DFT results

With optPBE-vdW, we obtain for Y3AgAs2Te2 (P-4m2, no. 115) a unit-cell volume (Z = 1) of 257.8 Å³.
With hybrid DFT (HSE06), we obtain for tantala (Ta2O5) (C2/c, no. 15) a volume of the conventional unit cell (Z = 4) of 385.3 Å³.